First-principles data

Within r2SCAN with HSE06 band edges, H at the O position in rutile (titanium(IV) oxide) (in the growth that favours it most) (remark: further charges may be stable) is found to have a formation energy with Fermi level at valence band top (charge +1) of -1.50 eV and a formation energy with Fermi level at valence band top (charge 0) of 1.70 eV.

Within r2SCAN with HSE06 band edges, O at the P position in cubic In3GaP4 (space group P-43m, cubic) (in the growth that favours it most) is found to have a formation energy with Fermi level at valence band top (charge +1) of 0.84 eV, a formation energy with Fermi level at valence band top (charge 0) of 2.04 eV, a formation energy with Fermi level at valence band top (charge -1) of 3.30 eV and a formation energy with Fermi level at valence band top (charge -2) of 5.54 eV.

H at an interstitial site in trigonal SrMg2S3 (space group P-3m1, trigonal) (in the growth that favours it most) was studied in r2SCAN with HSE06 band edges, where its formation energy with Fermi level at valence band top (charge +1) equals -0.13 eV, its formation energy with Fermi level at valence band top (charge 0) equals 2.77 eV and its formation energy with Fermi level at valence band top (charge -1) equals 4.04 eV.

Within r2SCAN with HSE06 band edges, Zr on the Sr site in rhombohedral Sr2Zr7O16 (space group R-3, rhombohedral) (in the growth that favours it most) (remark: further charges may be stable) is found to have a formation energy with Fermi level at valence band top (charge +2) of -7.22 eV and a formation energy with Fermi level at valence band top (charge 0) of 1.36 eV.